Calculated properties

## Al1 Au2 Ga1 Y1 (P4/nmm, no. 129)
r²SCAN results
absorption of a small sphere in water (400 to 700 nm): 21 μm²/μm³
absorption of a small sphere in water (700 to 1350 nm): 5.4 μm²/μm³

## WTi (P42/mmc)
GGA-PBEsol results
calculated band gap: 0.00 eV